1. zinc hafnium tin oxide (Zn2HfSnO6) [R3]: HSE06 hybrid DFT cell volume (hexagonal axes) 345.5 Å³, number of formula units Z 3
2. KB4CN3 [Cmcm]: r2SCAN meta-GGA cell volume (Z = 4) 486.0 Å³
3. magnesium zinc oxide (MgZn7O8) [P3m1]: HSE06 hybrid DFT cell volume 190.7 Å³, number of formula units Z 1, volume per atom 11.92 Å³
4. zirconium nitride (Zr5N4) [I4/m]: r2SCAN meta-GGA cell volume (Z = 2) 242.3 Å³